rhombohedral HgCd<sub>2</sub>O<sub>3</sub> (R-3m) by r²SCAN -> highest polar LO phonon frequency 714 cm^-1
chalcopyrite-type zinc germanium phosphide by r²SCAN -> highest polar LO phonon frequency 401 cm^-1
orthorhombic barium fluoride by r²SCAN -> highest polar LO phonon frequency 377 cm^-1; vs lab value: BaF2 (fluorite, Fm-3m): zone-centre LO phonon = 338 cm⁻¹ (F1u mode, infrared)
Ca3ZnMnO6 (R-3c) by r2SCAN+U and HSE06 -> highest polar LO phonon frequency 691 cm^-1
monoclinic MgHg<sub>2</sub>Te<sub>3</sub> (Cc) by r2SCAN and r2SCAN+rVV10 -> highest polar LO phonon frequency 263 cm^-1
trigonal BaAlGeH (P3m1) by r²SCAN -> highest polar LO phonon frequency 1380 cm^-1
lacunar spinel GeV<sub>4</sub>S<sub>8</sub> by r2SCAN+U and PBEsol+U -> highest polar LO phonon frequency 419 cm^-1
triclinic As<sub>2</sub>Te<sub>2</sub>S (P-1) by r2SCAN and r2SCAN+rVV10 -> highest polar LO phonon frequency 370 cm^-1
triclinic Na<sub>4</sub>NiTeO<sub>6</sub> (P-1) by r2SCAN+U and HSE06 -> highest polar LO phonon frequency 700 cm^-1
triclinic Lu<sub>2</sub>V<sub>2</sub>O<sub>7</sub> (P1) by r2SCAN+U and HSE06 -> highest polar LO phonon frequency 886 cm^-1
orthorhombic bismuth(III) oxide (Pbcn) by r²SCAN -> highest polar LO phonon frequency 595 cm^-1
orthorhombic K2PrI5 (Pnma) by r2SCAN and r2SCAN+rVV10 -> highest polar LO phonon frequency 156 cm^-1
triclinic ordered GeSe<sub>0.75</sub>S<sub>0.25</sub> (P-1) by r2SCAN and r2SCAN+rVV10 -> highest polar LO phonon frequency 294 cm^-1